{"formula": "alpha-Sn", "sg": "Fd-3m, #227", "xc": "AM05+SOC", "unit cell volume [Å³]": 282.9, "number of atoms in the cell": 8}
{"formula": "As2 Ga5 N1 P2", "sg": "R3m, #160", "xc": "GFN1-xTB (tight binding)", "unit cell volume (hexagonal axes, Z = 3) [Å³]": 635.3}
{"formula": "C10H8MnO6", "sg": "C2/c", "xc": "r²SCAN+rVV10", "unit cell volume [Å³]": 1008, "number of atoms in the cell": 100, "volume per atom [Å³]": 10.08}
{"formula": "Ag2 Te4 V1 Zn1", "sg": "I-4, #82", "xc": "PBEsol", "unit cell volume (16 atoms) [Å³]": 463.5}